Calculations on the ZrRu₃C (100) surface (Pm3̄m) with r²SCAN (remark: on the ZrRu side of (100), next to Ru and Zr) yield a r²SCAN barrier height ΔE‡ for dissociating adsorbed N₂ of 1.69 eV, a r2SCAN TS energy for N₂ dissociation relative to the gas-phase molecule and clean surface of -0.44 eV and a N₂ dissociated-state energy with the fragments next to each other (r2SCAN meta-GGA) of -1.26 eV.